formula & symmetry & case & theory & remark & result \\
\hline
CaY$_2$ZrO$_6$ & R3, rhombohedral & Ca-on-Y antisite defect ($\mathrm{Ca_{Y}}$), Wyckoff site 3a, x = 0, y = 0, z = 0.72 & r2SCAN with HSE06 band edges & - & unpaired electrons (charge +1) 0.00; unpaired electrons (charge 0) 1; unpaired electrons (charge -1) 0.00 \\
Mg$_2$ZnSeS$_2$ & Cmc2$_1$, orthorhombic & Mg-site vacancy ($\mathrm{V_{Mg}}$) & r2SCAN with HSE06 band edges & - & unpaired electrons (charge +2) 0.00; unpaired electrons (charge -1) 1; unpaired electrons (charge -2) 0.00 \\
NaDySe$_2$ & R$\bar{3}$m, rhombohedral & As dopant on a Se site ($\mathrm{As_{Se}}$) & r2SCAN+rVV10 with HSE06 band edges & further charges may be stable & unpaired electrons (charge 0) 1; unpaired electrons (charge -1) 0.00 \\
NH$_4$ScAs$_2$O$_7$ & P2$_1$/c, monoclinic & Mg dopant on a Sc site ($\mathrm{Mg_{Sc}}$) & r2SCAN with HSE06 band edges & further charges may be stable; The perfect crystal gains by a distortion that a defect or a carrier set off in another calculation, so it is probably unstable at 0 K, and these numbers are for the undistorted form & unpaired electrons (charge 0) 1; unpaired electrons (charge -1) 0.00 \\
CdPtGeO$_5$ & C2/c, monoclinic & interstitial H atom ($\mathrm{H_{i}}$) & r2SCAN with HSE06 band edges & - & unpaired electrons (charge +1) 0.00; unpaired electrons (charge 0) 1; unpaired electrons (charge -1) 0.00 \\
CaSc2O4 & Cmcm & O vacancy, site 4c at 0 0.45 0.25 & r2SCAN with HSE06 band edges & further charges may be stable & unpaired electrons (charge +2) 0.00; unpaired electrons (charge +1) 1; unpaired electrons (charge 0) 0.00 \\
monoclinic lithium boron nitride & - & B-site vacancy ($\mathrm{V_{B}}$) & r2SCAN with HSE06 band edges & further charges may be stable & unpaired electrons (charge +3) 0.00; unpaired electrons (charge +2) 1; unpaired electrons (charge +1) 2; unpaired electrons (charge 0) 1; unpaired electrons (charge -1) 0.00; unpaired electrons (charge -3) 0.00 \\
La3ZnGaSe7 & P63 & La vacancy & r2SCAN+rVV10 with HSE06 band edges & - & unpaired electrons (charge +1) 0.00; unpaired electrons (charge -2) 1; unpaired electrons (charge -3) 0.00 \\
SrAlF5 & P21/c & F vacancy, site 4e at 0.22 0.61 0.85 & r2SCAN with HSE06 band edges & - & unpaired electrons (charge +1) 0.00; unpaired electrons (charge 0) 1; unpaired electrons (charge -1) 0.00 \\
ZnAl$_2$Se$_4$ (zinc aluminum selenide) & I$\bar{4}$, tetragonal & Si dopant on an Al site ($\mathrm{Si_{Al}}$), 2c (0, 0.5, 0.25) & r2SCAN with HSE06 band edges & - & unpaired electrons (charge +1) 0.00; unpaired electrons (charge 0) 1; unpaired electrons (charge -1) 0.00 \\
ordered In$_{0.5}$Al$_{0.5}$As & R3m, rhombohedral & As-site vacancy ($\mathrm{V_{As}}$), Wyckoff site 3a, x = 0, y = 0, z = 0.62 & r2SCAN+rVV10 with HSE06 band edges & - & unpaired electrons (charge +1) 0.00; unpaired electrons (charge 0) 1; unpaired electrons (charge -1) 0.00 \\
alpha-germanium telluride & - & In dopant on a Ge site ($\mathrm{In_{Ge}}$) & r2SCAN+rVV10 with HSE06 band edges & further charges may be stable & unpaired electrons (charge 0) 1; unpaired electrons (charge -1) 0.00 \\
stannite-type CZTSe & - & Sb dopant on a Sn site ($\mathrm{Sb_{Sn}}$) & r2SCAN with HSE06 band edges & - & unpaired electrons (charge +1) 0.00; unpaired electrons (charge 0) 1 \\
orthorhombic Ca$_3$AsN & - & C dopant on a N site ($\mathrm{C_{N}}$) & r2SCAN with HSE06 band edges & - & unpaired electrons (charge +1) 2; unpaired electrons (charge 0) 1; unpaired electrons (charge -1) 0.00 \\
ordered CdSe$_{0.2}$S$_{0.8}$ & R3m, rhombohedral & N dopant on a Se site ($\mathrm{N_{Se}}$) & r2SCAN+rVV10 with HSE06 band edges & further charges may be stable & unpaired electrons (charge 0) 1; unpaired electrons (charge -1) 0.00 \\
YCuSe$_2$ & P2/m, monoclinic & Y-on-Cu antisite defect ($\mathrm{Y_{Cu}}$) & r2SCAN with HSE06 band edges & further charges may be stable & unpaired electrons (charge +2) 0.00; unpaired electrons (charge +1) 1 \\
magnesite (MgCO3) & R-3c & F on O's site & r2SCAN with HSE06 band edges & - & unpaired electrons (charge +1) 0.00; unpaired electrons (charge 0) 1; unpaired electrons (charge -1) 0.00 \\
Rb$_2$Pt$_3$S$_4$ & Fmmm, orthorhombic & interstitial H atom ($\mathrm{H_{i}}$) & r2SCAN+rVV10 with HSE06 band edges & - & unpaired electrons (charge +1) 0.00; unpaired electrons (charge 0) 1; unpaired electrons (charge -1) 0.00 \\
alpha-quartz silica & P3$_2$21, trigonal & interstitial Au atom ($\mathrm{Au_{i}}$) & r2SCAN with HSE06 band edges & further charges may be stable & unpaired electrons (charge +2) 1; unpaired electrons (charge +1) 0.00; unpaired electrons (charge -1) 0.00 \\
B$_2$AsP & P$\bar{4}$m2, tetragonal & B self-interstitial ($\mathrm{B_{i}}$) & r2SCAN with HSE06 band edges & further charges may be stable & unpaired electrons (charge +1) 0.00; unpaired electrons (charge 0) 1; unpaired electrons (charge -1) 0.00 \\
BaMo$_4$O$_8$(PO$_4$)$_2$ & I$\bar{4}$2m, tetragonal & Y dopant on a Ba site ($\mathrm{Y_{Ba}}$) & r2SCAN with HSE06 band edges & further charges may be stable & unpaired electrons (charge +1) 0.00; unpaired electrons (charge 0) 1 \\
IrV$_3$O$_9$ & C2/c, monoclinic & C dopant on an O site ($\mathrm{C_{O}}$), site (0.1, 0.39, 0.91), multiplicity 8, Wyckoff letter f & r2SCAN with HSE06 band edges & further charges may be stable & unpaired electrons (charge +2) 0.00; unpaired electrons (charge +1) 1 \\
CsNaTiO$_3$ & Cmcm, orthorhombic & Al dopant on a Ti site ($\mathrm{Al_{Ti}}$) & r2SCAN with HSE06 band edges & - & unpaired electrons (charge +1) 0.00; unpaired electrons (charge 0) 1; unpaired electrons (charge -1) 0.00 \\
CaMg$_2$N$_2$ (calcium magnesium nitride) & P$\bar{3}$m1, trigonal & Mg-on-Ca antisite defect ($\mathrm{Mg_{Ca}}$) & r2SCAN with HSE06 band edges & - & unpaired electrons (charge +1) 1; unpaired electrons (charge 0) 0.00 \\
Cd(HF)(AsF$_6$)$_2$ & P2$_1$/c, monoclinic & H-site vacancy ($\mathrm{V_{H}}$) & r2SCAN with HSE06 band edges & - & unpaired electrons (charge +1) 0.00; unpaired electrons (charge 0) 1; unpaired electrons (charge -1) 0.00 \\
MgSeO$_3$ (magnesium selenite) & Pnma, orthorhombic & Eu dopant on a Mg site ($\mathrm{Eu_{Mg}}$) & r2SCAN with HSE06 band edges & further charges may be stable & unpaired electrons (charge +1) 6; unpaired electrons (charge 0) 7; unpaired electrons (charge -2) 7 \\
Cu$_2$HgO$_4$ & I4$_1$/a, tetragonal & O-site vacancy ($\mathrm{V_{O}}$) & r2SCAN with HSE06 band edges & further charges may be stable & unpaired electrons (charge +2) 0.00; unpaired electrons (charge +1) 1; unpaired electrons (charge 0) 0.00 \\
Mg$_4$Sb$_2$O$_9$ & P$\bar{3}$c1, trigonal & O-site vacancy ($\mathrm{V_{O}}$), 6f position, fractional coordinates 0.29, 0, 0.25 & r2SCAN with HSE06 band edges & - & unpaired electrons (charge +2) 0.00; unpaired electrons (charge +1) 1; unpaired electrons (charge 0) 0.00; unpaired electrons (charge -1) 1 \\
BeCdSn$_2$As$_4$ & I$\bar{4}$, tetragonal & As-site vacancy ($\mathrm{V_{As}}$) & r2SCAN+rVV10 with HSE06 band edges & further charges may be stable & unpaired electrons (charge 0) 1; unpaired electrons (charge -1) 0.00 \\
magnesium scandium sulfide thiospinel & - & Mg self-interstitial ($\mathrm{Mg_{i}}$) & r2SCAN with HSE06 band edges & further charges may be stable & unpaired electrons (charge +2) 0.00; unpaired electrons (charge +1) 1 \\
brannerite-type zinc metavanadate & C2/m, monoclinic & Zn-on-vanadium antisite defect ($\mathrm{Zn_{V}}$) & r2SCAN with HSE06 band edges & - & unpaired electrons (charge 0) 1; unpaired electrons (charge -1) 0.00; unpaired electrons (charge -2) 1; unpaired electrons (charge -3) 0.00 \\
Ba$_2$MgAs$_2$ & Cmc2$_1$, orthorhombic & C dopant on an As site ($\mathrm{C_{As}}$), Wyckoff site 4a, x = 0, y = 0.17, z = 0.71 & r2SCAN+rVV10 with HSE06 band edges & - & unpaired electrons (charge +1) 2; unpaired electrons (charge 0) 1; unpaired electrons (charge -1) 0.00 \\